First-principles data

Calculations on copper metasilicate in Pmma (+0.5% biaxial strain in the (001) plane) with PBEsol+DMFT (remark: not the ground state) yield a largest local d moment surviving at long times in the paramagnet of 0.858 Bohr magnetons and a largest instantaneous d-shell magnetic moment of 0.937 Bohr magnetons.